| Crystal | Symmetry | Method | Remark | Magnetic moment [μB per formula unit] |
|---|---|---|---|---|
| cubic Ca3AsI3 | Pm-3m | HSE06+D3 | - | 0.00 |
| Ba24LaO25 | I4/m | r2SCAN | - | 0.00 |
| strontium plumbate | R3c | r²SCAN+rVV10 | - | 0.00 |
| HoAgSeS | P3m1 | r²SCAN+rVV10 | 4f moments left out | 0.00 |
| NbCrN2 | P-6m2 | MS2 | other calculations of this phase find no net moment | 0.92 |
| Ag16Hg7Sn8TaSe32 | Cm | r²SCAN+rVV10 | - | 0.00 |
| Ga4SnSb2Te | I-4 | r²SCAN+rVV10 | - | 0.00 |
| Li2HgSnSe4 | Pc | r²SCAN+rVV10 | - | 0.00 |